Computed values

Cs₂AuF₆ [C2/m]; DFT (r2SCAN); T_N 1.0 K; T_MF 1.8 K; Θ_CW -2.6 K; energy width of the spin-wave spectrum 1.1 meV; largest spin-wave velocity 0.82 km/s; minimum magnon velocity v_min 0.19 km/s
CaRh [Cmcm]; DFT (r2SCAN); T_N 68 K; T_MF 142 K; Θ_CW 116 K
MgScVO4 [C2/m]; r2SCAN+U; T_N 29 K; T_MF 59 K; Θ_CW 39 K; energy width of the spin-wave spectrum 28 meV; largest spin-wave velocity 2.8 km/s; minimum magnon velocity v_min 1.0 km/s
SrRuO₃ [Cmcm]; DFT (r2SCAN); T_N 203 K; T_MF 458 K; Θ_CW -369 K; energy width of the spin-wave spectrum 143 meV; largest spin-wave velocity 64 km/s [expt.: SrRuO3 (Pnma): Curie-Weiss temperature = 164 K (polycrystal, Curie-Weiss fit)]
VWPt₂ [Cmmm]; DFT (r2SCAN); T_N 440 K; T_MF 655 K; energy width of the spin-wave spectrum 470 meV; largest spin-wave velocity 120 km/s
Li₂Mn(SO₄)₂ [P2₁/c]; r2SCAN+U; T_N 6.1 K; T_MF 9.1 K; Θ_CW -12 K; energy width of the spin-wave spectrum 1.1 meV; largest spin-wave velocity 0.70 km/s; minimum magnon velocity v_min 0.19 km/s
K₃VBr₆ [R-3c]; r2SCAN+U+rVV10; T_N 1.5 K; T_MF 1.8 K; Θ_CW 0.54 K; energy width of the spin-wave spectrum 0.78 meV
KOsF₈ [P4/nmm]; DFT (r2SCAN); T_N 5.4 K; T_MF 12 K; Θ_CW -9.1 K; energy width of the spin-wave spectrum 6.8 meV; largest spin-wave velocity 4.1 km/s; minimum magnon velocity v_min 1.2 km/s